r2SCAN + SOC gives NiPd14Cu [Amm2] a spin magnetisation of 0.30 T. r2SCAN + SOC gives Mn₂Pd₉In [#123] a spin magnetisation of 0.63 T. r2SCAN + SOC predicts that Gd2CBr2 [P-3m1] has a spin magnetisation of 1.34 T. r2SCAN + SOC predicts that MgCo₆AsP₃ [#38] has a spin magnetisation of 0.21 T. r2SCAN + SOC gives Fe₄NiPd₁₅ [#123] a spin magnetisation of 0.81 T.